Calculated properties

Q: What does optB88-vdW give for Ga4TeS3 (P3m1)?
A: The volume of the unit cell is 200.3 Å³, the number of formula units Z is 1 and the volume per atom is 25.03 Å³.

Q: What does DFT-r2SCAN give for beta-zirconium monosilicide?
A: The volume of the unit cell (Z = 4) is 141.0 Å³ and the volume per atom is 17.62 Å³.

Task: estimate the DFT-r2SCAN result for NaTaN2 (I-42d).
Answer: volume of the unit cell 249.8 Å³, number of atoms in the cell 16 and volume per atom 15.62 Å³

Q: What does rev-vdW-DF2 give for ZrTi2S6 (P-3m1)?
A: The volume of the unit cell (Z = 1) is 180.6 Å³.

Task: estimate the r2SCAN+SOC result for HgBiAs (P3m1).
Answer: volume of the unit cell 83.82 Å³ and number of atoms in the cell 3

Q: What does PBE+D3 give for trigonal selenium (P3221)?
A: The volume of the unit cell (3 atoms) is 77.30 Å³.

Q: What does DFT-PBEsol give for Cs4Au6S5 (P31m)?
A: The volume of the unit cell (15 atoms) is 486.2 Å³.

Task: estimate the DFT-PBEsol result for GeBi2Se2Te2 (R-3m).
Answer: volume of the unit cell (hexagonal axes) 576.5 Å³ and number of atoms in the cell 21

Q: What does PET-OMAD-S (machine-learned potential) give for ordered Ge0.125Si0.875 (Cm)?
A: The volume of the unit cell is 325.1 Å³, the number of atoms in the cell is 16 and the volume per atom is 20.32 Å³.

Q: What does DFT-PBE give for GeHf5N8 (Pm)?
A: The volume of the unit cell is 215.3 Å³, the number of atoms in the cell is 14 and the volume per atom is 15.38 Å³.

Q: What does rev-vdW-DF2 give for PbSi4C4Sn (R3m)?
A: The volume of the unit cell (hexagonal axes) is 425.6 Å³ and the number of formula units Z is 3.

Q: What does SevenNet-l3i5 (machine-learned potential) give for wolframite-type scandium tantalate?
A: The volume of the unit cell (12 atoms) is 143.8 Å³.

Q: What does DFT-PBEsol give for Ga3AlP4 (Pmm2)?
A: The volume of the unit cell is 161.6 Å³ and the number of formula units Z is 1.

Q: What does DFT-r2SCAN give for RhAg24Sn7 (Imm2)?
A: The volume of the unit cell is 1183 Å³ and the number of atoms in the cell is 64.

Task: estimate the DFT-PBEsol result for InSn (R-3m).
Answer: volume of the unit cell (hexagonal axes) 155.2 Å³, number of formula units Z 3 and volume per atom 25.87 Å³

Task: estimate the r2SCAN+rVV10 result for LiCuO (P42/ncm).
Answer: volume of the unit cell (Z = 4) 118.3 Å³

Task: estimate the SevenNet-l3i5 (machine-learned potential) result for Ba3Zr2Nb2O12 (R-3m).
Answer: volume of the unit cell (hexagonal axes) 862.0 Å³ and number of atoms in the cell 57

Task: estimate the DFT-r2SCAN result for ScAu2 (I4/mmm).
Answer: volume of the unit cell 110.2 Å³ and number of atoms in the cell 6

Q: What does DFT-PBE give for SrCaTa2O6 (Imm2)?
A: The volume of the unit cell is 260.9 Å³ and the number of formula units Z is 2.

Q: What does DFT-PBEsol give for YAlS3 (R-3c)?
A: The volume of the unit cell (hexagonal axes) is 569.6 Å³ and the number of atoms in the cell is 30.

Task: estimate the DFT-PBEsol result for ordered Ba0.5Sr1.5Pb2Bi2S (Amm2).
Answer: volume of the unit cell 1002 Å³ and number of atoms in the cell 28

Task: estimate the DFT-r2SCAN result for AcBiSnO6 (P-31c).
Answer: volume of the unit cell (18 atoms) 282.6 Å³ and volume per atom 15.70 Å³

Q: What does SevenNet-l3i5 (machine-learned potential) give for Cu2BrI (Pmc21)?
A: The volume of the unit cell is 205.9 Å³ and the number of formula units Z is 2.

Task: estimate the DFT-PBEsol result for WTaMo4 (Cmmm).
Answer: volume of the unit cell (12 atoms) 188.5 Å³

Task: estimate the DFT-HSE06 result for Nd2PbO (P4/nmm).
Answer: volume of the unit cell 200.5 Å³ and number of formula units Z 2

Q: What does DFT-PBEsol give for HfAgGa (P-6m2)?
A: The volume of the unit cell is 52.35 Å³, the number of formula units Z is 1 and the volume per atom is 17.45 Å³.

Task: estimate the PET-OMat-S (machine-learned potential) result for Ba2Fe3O5 (Cmmm) (remark: doubtful: it relaxed to a cell whose proportions differ from the given one's by over 8%).
Answer: volume of the unit cell (20 atoms) 328.4 Å³ and volume per atom 16.42 Å³

Q: What does MACE-MPA-0 (machine-learned potential) give for Cu2GeSSe2 (Cmc21)?
A: The volume of the unit cell is 505.1 Å³, the number of formula units Z is 4 and the volume per atom is 21.05 Å³.

Task: estimate the DFT-r2SCAN result for lanthanum arsenide (F-43m).
Answer: volume of the unit cell (8 atoms) 314.0 Å³

Task: estimate the DFT-PBEsol result for Co2InSb (P21).
Answer: volume of the unit cell 120.9 Å³ and number of formula units Z 2

Q: What does AM05 give for Zr3NiN (Cmcm)?
A: The volume of the unit cell is 313.8 Å³ and the number of atoms in the cell is 20.

Q: What does DFT (LDA) give for SnGeS4 (P-3m1)?
A: The volume of the unit cell is 119.6 Å³ and the number of formula units Z is 1.